| crystal | space group | case | theory | result |
|---|---|---|---|---|
| TlErP2Se6 | P21 | - | r2SCAN+rVV10 and r2SCAN | elastic constant C11 63.6 GPa; elastic constant C12 21.3 GPa; elastic constant C13 18.9 GPa; elastic constant C22 51.0 GPa; elastic constant C23 22.6 GPa; elastic constant C33 36.9 GPa |
| Ca2Co5Si4 | Fmmm | - | r2SCAN | shear modulus 73.7 GPa; Young's modulus (Y) 183 GPa; Poisson ratio (ν) 0.24; mass per unit volume 4.99 g/cc; hydrostatic bulk modulus 117 GPa; A^U 0.41 |
| potassium neptunium sulfide K3NpS4 | P2/c | - | r2SCAN+rVV10 shifted to the HSE06 gap | calculated absorption onset relative to the band gap 0.06 eV; direct absorption edge (α = 10 μm⁻¹) 1.33 eV; linear absorption coefficient (direct transitions, 589 nm) 10 per μm; ideal PCE at 0.5 μm absorber thickness (direct transitions only) 31.0 % |
| 3C-SiC | - | interstitial Na atom | HSE06 | (+1/0) CTL below the CBM 0.04 eV |